First-principles data

Cm(SO4)F (Pnma) was studied in r²SCAN, where its energy of formation equals -2.6 eV per atom.